Calculations on triclinic Co3NiAlSi3 (space group P1, No. 1) (double counting: fixed, bands: r2scan, kelvin: 600) with r2SCAN+DMFT at 600 K with a fixed double counting, paramagnetic yield a charge gap of the paramagnetic DMFT solution of 0.0 eV, a correlation-induced mass enhancement calculated with DMFT of 1.28, a Sommerfeld constant per formula unit calculated within DMFT of 3.1 mJ/(mol K²), a largest screened local moment along one axis from paramagnetic DMFT of 0.06 Bohr magnetons and a largest equal-time local moment along one axis in DMFT of 1.29 Bohr magnetons.
With r2SCAN+DMFT at 600 K, paramagnetic, we obtain for Ti2MnN (space group P63/mmc) (double counting: following, bands: r2scan, kelvin: 600) a charge gap of the paramagnetic DMFT solution of 0.0 eV, a long-time local moment from DMFT of 3.83 Bohr magnetons and an instantaneous local moment from dynamical mean-field theory of 4.01 Bohr magnetons.
Calculations on trigonal dititanium carbide (space group R-3m, No. 166) (double counting: fixed, bands: r2scan, kelvin: 600) with r2SCAN+DMFT at 600 K with a fixed double counting, paramagnetic yield a charge gap of the paramagnetic DMFT solution of 0.0 eV, a correlation-induced mass enhancement calculated with DMFT of 1.14, a largest screened local moment along one axis from paramagnetic DMFT of 0.07 Bohr magnetons and a largest equal-time local moment along one axis in DMFT of 1.55 Bohr magnetons.
With PBEsol+DMFT at 600 K with a fixed double counting, paramagnetic, we obtain for VMn2 (space group I4/mmm) (double counting: fixed, bands: pbesol, kelvin: 600) a charge gap of the paramagnetic DMFT solution of 0.0 eV, a correlation-induced mass enhancement calculated with DMFT of 1.45, a Sommerfeld constant per formula unit calculated within DMFT of 12.4 mJ/(mol K²), a largest screened local moment along one axis from paramagnetic DMFT of 0.41 Bohr magnetons and a largest equal-time local moment along one axis in DMFT of 1.99 Bohr magnetons.